Within r2SCAN+rVV10 on a learned potential's paths, interstitial Te diffusion in cubic ordered Cd$_{0.25}$Zn$_{0.75}$Te (P-43m) (path: the easiest that leads in all three directions) is found to have a migration barrier E$_m$ for 3D percolation of 0.34 eV.
Copper vacancy (Vac_Cu) diffusion in Cu2CoSiS4 (I-42m, no. 121) (ion charge: 1, path: the easiest that leads in all three directions) was studied in r2SCAN on a learned potential's paths, where its migration barrier E$_m$ for 3D percolation equals 1.29 eV.
Within r2SCAN+U on a learned potential's paths, Sr vacancy (V$_{\mathrm{Sr}}$) diffusion in triclinic Sr$_3$LaMn$_2$W$_2$O$_{12}$ (P1) (ion charge: 2, path: the easiest that leads in all three directions) is found to have a migration barrier E$_m$ for 3D percolation of 2.91 eV.
Lu vacancy (V$_{\mathrm{Lu}}$) diffusion in tetragonal lutetium digermanate (ion charge: 3, path: the easiest that leads in all three directions) was studied in r2SCAN on a learned potential's paths, where its migration barrier E$_m$ for 3D percolation equals 2.60 eV.